Simulation summary

At the HSE06+MBD-FI (on r2SCAN+rVV10's structures) level, Pb2Bi2Te2Se3 in P-3m1, #164 (scheme: MBD-FI, parts: layers) shows an exfoliation energy in HSE06+MBD-FI of 14.2 meV/Å².